Q: What does HSE06 with spin–orbit coupling give for holes in rhombohedral Al6C3N2 (R-3m)?
A: The Seebeck coefficient at 300 K and a carrier concentration of 1e+18 cm⁻³ is 622 μV K⁻¹, the Seebeck coefficient at 300 K and a carrier concentration of 1e+19 cm⁻³ is 447 μV K⁻¹, the Seebeck coefficient at 300 K and a carrier concentration of 1e+20 cm⁻³ is 247 μV K⁻¹ and the Seebeck coefficient at 300 K and a carrier concentration of 1e+21 cm⁻³ is 57 μV K⁻¹.

Task: estimate the PBEsol result for cubic InZnAgLi (F-43m).
Answer: formation energy from the elements -0.17 eV per atom

Q: What does HSE06 with spin–orbit coupling give for holes in perovskite YGaO3 (Pnma)?
A: The peak thermoelectric power factor per relaxation time at 300 K is 18 ×10¹⁰ W/(m K² s), the peak thermoelectric power factor per relaxation time at 600 K is 28 ×10¹⁰ W/(m K² s) and the peak thermoelectric power factor per relaxation time at 900 K is 29 ×10¹⁰ W/(m K² s).

Q: What does r2SCAN+U give for tetragonal MnBa2F7 (I4cm)?
A: The formation energy from the elements is -3.66 eV per atom.

Q: What does r2SCAN shifted to the HSE06 gap give for monoclinic AgRuCsH6 (Cm)?
A: The refractive index at 589 nm approximately along c* is 2.03, the index of refraction at 4° to the a-axis for a wavelength of 589 nm is 2.24 and the n_b(589 nm) is 2.31.

Task: estimate the r2SCAN+rVV10 result for Cu3InTiTe4 (P21/m).
Answer: ΔE(VB1–VB2) 0.05 eV

Q: What does r2SCAN+rVV10 give for P31c Si3N4(10-10) on I41/amd TiO2(112)?
A: The work per unit area to separate the interface into two free surfaces is 2.23 J m-2, the minimum distance across the interface d_min is 1.65 Å and the dipole-induced potential shift at the interface is 1.43 eV.

Q: What does HSE06 give for Sr2PbO4-type Mn2GeO4?
A: The theoretical E_g^dir is 2.43 eV.

Task: estimate the r2SCAN+rVV10 result for Ca3As4 (Fdd2) (at 300 K).
Answer: frequency below which phonons contribute 50% of κ_L 39 cm-1 and frequency below which phonons contribute 90% of κ_L 83 cm-1

Task: estimate the rVV10 result for a 2D slab of monoclinic Pt3SnS8 (P2/m) (2-layer slab).
Answer: E_vac − E_CBM 5.07 eV

Q: What does r2SCAN+U give for Ba2CoSi2O7 (C2/c) (at 600 K)?
A: The 3rd-order/2nd-order force ratio in percent for thermal displacements with classical statistics is 21, the four-phonon percentage of the total scattering rate of heat-carrying phonons is 14 and the percentage of κ_lat carried by phonon coherences is 28.

Q: What does r2SCAN+rVV10 give for orthorhombic TiFr2S3 (Cmcm)?
A: The electron DOS mass m_de is 3.7 m_e, the effective DOS N_c (T = 300 K) is 1.8e+20 per cm³, the energy of the next conduction band above the lowest one is 0.67 eV, the hole effective mass m_p* is 1.0 m_e, the hole density-of-states effective mass is 4.1 m_e and the effective density of states in the valence band at 300 K is 2e+20 per cm³.